Calculated properties

Q: What does r2SCAN+rVV10 give for Be$_3$MgTeSe$_3$ in #186?
A: The volume of the unit cell (16 atoms) is 329.1 Å³ and the volume per atom is 20.57 Å³.

Task: estimate the PET-OMAD-S (machine-learned potential) result for GaIn$_3$La$_4$ in #166.
Answer: volume of the unit cell (hexagonal axes) 679.6 Å³, number of atoms in the cell 24 and volume per atom 28.32 Å³

Task: estimate the r2SCAN+rVV10 result for boron monoselenide (BSe) in #160.
Answer: volume of the unit cell (hexagonal axes, 12 atoms) 195.7 Å³

Q: What does PW91 give for RuCuAl4 in P4/nmm?
A: The volume of the unit cell (12 atoms) is 199.5 Å³.

Task: estimate the r2SCAN result for TiW5Re4 in R-3m.
Answer: volume of the unit cell (hexagonal axes) 461.4 Å³, number of formula units Z 3 and volume per atom 15.38 Å³

Q: What does B1WC give for GaAlCuAgSe$_4$ in #6?
A: The volume of the unit cell (Z = 1) is 180.8 Å³ and the volume per atom is 22.60 Å³.

Q: What does r2SCAN give for ThAs in Fm-3m?
A: The volume of the unit cell (Z = 4) is 217.2 Å³ and the volume per atom is 27.15 Å³.

Task: estimate the PET-MAD-S 1.6 (machine-learned potential) result for KC$_2$N$_2$Br in #12.
Answer: volume of the unit cell (12 atoms) 293.5 Å³

Q: What does PBEsol give for NbTaMgO$_6$ in #113?
A: The volume of the unit cell is 204.8 Å³, the number of formula units Z is 2 and the volume per atom is 11.38 Å³.

Q: What does r2SCAN give for zincblende SiGe?
A: The volume of the unit cell is 170.5 Å³ and the number of formula units Z is 4.

Q: What does r2SCAN give for stephanite (Ag$_5$SbS$_4$)?
A: The volume of the unit cell is 850.0 Å³ and the number of formula units Z is 4.

Q: What does PBE give for beta-tin nitride?
A: The volume of the unit cell (Z = 2) is 240.2 Å³.

Q: What does PBEsol give for BaLi$_2$SiSe$_4$ in #121?
A: The volume of the unit cell (Z = 2) is 393.4 Å³.

Q: What does MEAM (force field) give for body-centered cubic molybdenum?
A: The volume of the unit cell is 31.15 Å³ and the number of atoms in the cell is 2.

Task: estimate the PBEsol result for K$_2$TeI$_2$Br$_2$ in #136.
Answer: volume of the unit cell (Z = 2) 548.2 Å³

Task: estimate the r2SCAN result for Hf4NiZn in Cmmm.
Answer: volume of the unit cell (12 atoms) 223.4 Å³ and volume per atom 18.61 Å³

Task: estimate the r2SCAN+rVV10 result for TlLiTe in #62.
Answer: volume of the unit cell 324.6 Å³, number of atoms in the cell 12 and volume per atom 27.05 Å³

Q: What does HSEsol give for Ga$_5$CuY in #123?
A: The volume of the unit cell is 122.1 Å³ and the number of atoms in the cell is 7.

Q: What does optB88-vdW give for InCoFeMn in #216?
A: The volume of the unit cell (Z = 4) is 215.5 Å³.

Q: What does r2SCAN give for Sn$_6$Mn$_6$Hf in #191?
A: The volume of the unit cell is 242.1 Å³ and the number of atoms in the cell is 13.

Task: estimate the HSE06 result for Zn$_5$NiTi$_2$ in #139.
Answer: volume of the unit cell (Z = 2) 227.5 Å³

Q: What does PET-OMat-S (machine-learned potential) give for FeNiS2 in Fd-3m?
A: The volume of the unit cell is 880.2 Å³, the number of atoms in the cell is 64 and the volume per atom is 13.75 Å³.

Q: What does r2SCAN give for In$_2$Pd in #140?
A: The volume of the unit cell is 246.0 Å³ and the number of formula units Z is 4.

Task: estimate the r2SCAN result for VCa$_2$O$_4$ in #227.
Answer: volume of the unit cell 737.9 Å³, number of formula units Z 8 and volume per atom 13.18 Å³